Computed values

According to r²SCAN+U, a statistically disordered mixed crystal of Bi2Fe2.5Al1.5O9 (space group Pbam, orthorhombic) has a volume of 13.0 Å³ per atom.
According to r²SCAN, KCuZrS3 (space group Cmcm, orthorhombic) (at a temperature of 300 K) has a lattice thermal conductivity (a) of 4.1 W/(m K), a lattice thermal conductivity (b) of 0.83 W/(m K) and a lattice thermal conductivity (c) of 2.9 W/(m K).
At the r²SCAN+rVV10 level, P4/mmm MnPd(110) on P21/m ZrS3(001) shows a shortest distance across of 2.43 Å and an interface dipole of -0.53 eV.
According to r²SCAN, AlIn3GeO8 (space group Cm, monoclinic) has a mean electron effective mass of 0.26 electron masses.
According to r²SCAN+rVV10 with HSE06 band edges, a carbon substitutional on arsenic (CAs) in K3Al2As3 (space group P21/m, monoclinic) (Wyck. 2e, frac. coords 0.31 0.25 0.47, defect's lowest-energy growth limit) (remark: further charges may be stable) has a formation energy with Fermi level in mid gap of 0.93 eV.
According to r²SCAN, K2PaF7 (space group C2/c, monoclinic) has a shear modulus of 14.4 GPa, a Young's modulus of 38.5 GPa, a Poisson ratio of 0.34, a density of 4.81 g/cm³, a hydrostatic bulk modulus of 38.1 GPa and a universal anisotropy index of 3.6.
At the r²SCAN+U level, Pr2NiO4 (space group Cmce, orthorhombic) (remark: 4f levels left out; 4f moments left out) shows a gap slope with pressure of -70.4 meV/GPa, a calculated gap slope with log volume of 10.4 eV, a calculated least direct gap slope with log volume of 8.91 eV, a log moment slope with log volume of 0.09 and a hydrostatic bulk modulus of 147 GPa.
At the r²SCAN level, Ba2ReF8 (space group C2/m, monoclinic) shows a mean spins with what they induce (Re) of 3 μB.